Computed values

formula, space group, system, method, remark, result, observed
w-boron arsenide, -, T = 300 K, r2SCAN, -, lattice component of thermal conductivity (κ_l) 1100 W/mK; lattice thermal conductivity without isotope scattering 1200 W/mK; lattice contribution to the thermal conductivity with 100 nm grains 100 W/mK; lattice thermal diffusivity (D_lat) 520 mm²/s; C_V 2.08 MJ/(m³ K); specific-heat-weighted anharmonic phonon linewidth in percent of frequency 0.027, "BAs (zincblende, F-43m): thermal conductivity = 1000 W/(m K) (single crystal, grown by chemical vapor transport)"
monoclinic InTe5 (indium telluride), Cm, "(100)-oriented surface, Te termination above Te", r²SCAN+rVV10, -, electron work function 4.98 eV, -
orthorhombic SrCaMgSbAs, Cmc21, Er(Ca), HSE06, 4f levels left out, transition level ε(+1/0) measured from the VBM 1.54 eV; transition level ε(+1/0) measured down from the CBM 0.02 eV, -
tetragonal EuMgAg5 intermetallic, I-4m2, -, r2SCAN, -, mean net atomic charge of Eu from Bader analysis 1.35 e; mean net atomic charge of Mg from Bader analysis 1.53 e; mean net atomic charge of Ag from Bader analysis -0.58 e, -